As<sub>4</sub>La<sub>5</sub>Te (space group Immm, #71) by r2SCAN+rVV10 -> volume of the conventional unit cell 605.0 Å³, number of formula units Z 2, volume per atom 30.25 Å³
N<sub>2</sub>TaW (space group P-6m2, #187) by r²SCAN -> volume of the conventional unit cell 41.88 Å³, number of formula units Z 1, volume per atom 10.47 Å³
InGa2Sb3 (space group Cmc21) by PET-MAD-S 1.6 (machine-learned potential) -> volume of the conventional unit cell (24 atoms) 740.9 Å³
Ge<sub>2</sub>PRu<sub>3</sub>Sc<sub>3</sub> (space group P-62m, #189) by r²SCAN -> volume of the conventional unit cell 141.1 Å³, number of atoms in the cell 9
TiNi2Sn (space group Fm-3m) by PBEsol -> volume of the conventional unit cell 220.2 Å³, number of formula units Z 4
Cd4MgBeS2Se4 (space group Cm) by PBEsol -> volume of the conventional unit cell (24 atoms) 589.3 Å³
NiPt<sub>3</sub>W (space group C2/c, #15) by SevenNet-0 (machine-learned potential) -> volume of the conventional unit cell (Z = 4) 294.2 Å³
Ba<sub>3</sub>I<sub>4</sub>O<sub>2</sub>Sr (space group Cm, #8) by PBE -> volume of the conventional unit cell 732.7 Å³, number of atoms in the cell 20
CdMg<sub>2</sub>O<sub>5</sub>Zn<sub>2</sub> (space group I-4m2, #119) by LDA -> volume of the conventional unit cell 247.6 Å³, number of formula units Z 2
NaCl-type lutetium(III) nitride by r2SCAN+rVV10 -> volume of the conventional unit cell 104.8 Å³, number of atoms in the cell 8, volume per atom 13.10 Å³
FeO<sub>12</sub>W<sub>6</sub> (space group R3, #146) by r²SCAN -> volume of the conventional unit cell (hexagonal axes) 737.6 Å³, number of atoms in the cell 57
Cl<sub>4</sub>K<sub>2</sub>V (space group I4/mmm, #139) by r2SCAN+U+rVV10 -> volume of the conventional unit cell 370.7 Å³, number of formula units Z 2, volume per atom 26.48 Å³
GeSi<sub>7</sub> (space group Pm, #6) by PET-OMAD-S (machine-learned potential) -> volume of the conventional unit cell (8 atoms) 162.5 Å³
Bi<sub>2</sub>Se<sub>4</sub>Sn (space group Cccm, #66) by PET-MAD-S 1.6 (machine-learned potential) -> volume of the conventional unit cell (Z = 4) 820.9 Å³
Na<sub>2</sub>O<sub>3</sub>Pu (space group C2/c, #15) by r²SCAN -> volume of the conventional unit cell 671.0 Å³, number of atoms in the cell 48
C<sub>2</sub>La<sub>5</sub>Si<sub>2</sub> (space group Pbam, #55) by r²SCAN -> volume of the conventional unit cell (Z = 2) 458.1 Å³